Computed values

Crystal	Symmetry	Method	Remark	Net moment [μB/formula unit]
Ti3Au4Sn4	I-42m	r²SCAN	-	0.00
MnFe3Co4B4	Amm2	GGA-PBEsol	another spin order may be lower	9.73
Bi2FeNiO6	R3	PBE+U	other calculations of this phase find no net moment	2.0
Mg4Pd5Sb4	R3m	r2SCAN+rVV10	-	0.00
SmAgGa3	I-4m2	r²SCAN	another spin order may be lower	5.80
CdCl2-type nickel(II) iodide	R-3m	B3LYP	it relaxed far from the starting structure; in its own antiferromagnetic order	0.00
NaBiF6 (sodium hexafluorobismuthate)	R-3	r²SCAN	-	0.00
Y4BiTe3	I4/mmm	r2SCAN+rVV10	-	0.00
AcNiPb	P-6m2	r²SCAN	-	0.00
BaSr4V5O15	P4/mmm	PBE+U	another spin order may be lower	5.0
Co6GeSi	P4/mmm	r²SCAN	-	8.89
Cu2AlBS4	I-4	HSEsol	-	0.00
PtMoTe4	P2_1/m	r2SCAN+rVV10	the magnetic order is undecided	0.00
Mg5SeS4	R-3m	HSE06+D3	-	0.00
MgIn3GeP5	C2221	HSE	-	0.00
Hf3Si2	P4/mbm	r²SCAN	-	0.00